Calculated properties

Within G0W0 from HSE06, Ta2H7SiAs3O18 (space group P1) (start: HSE06) is found to have a minimum direct G0W0 band gap (HSE06 starting point) of 7.06 eV and a minimum direct gap minus fundamental gap (G0W0 on HSE06) of 0.01 eV.
Within G0W0 from HSE06, CsRbSn2O3 (space group R-3m) (start: HSE06) is found to have a minimum direct G0W0 band gap (HSE06 starting point) of 2.67 eV and a minimum direct gap minus fundamental gap (G0W0 on HSE06) of 0.00 eV.